Calculations on Pd2InGa (space group P4/mmm) with vdW-DF-cx yield an average volume per atom of 16.2 Å^3/atom.

With PBEsol+SOC, we obtain for WN (space group Pm-3m) a Drude plasma energy of 5.5 eV, a root-mean-square Fermi velocity of 0.64 ×10⁶ m/s, an ω_log of 22 meV, an α²F(ω)/ω-weighted RMS phonon energy of 34 meV, an Eliashberg function moment 2∫ω α²F(ω) dω of 620 meV² and a phonon energy at which the cumulative electron-phonon coupling λ(ω) reaches half its total of 18 meV.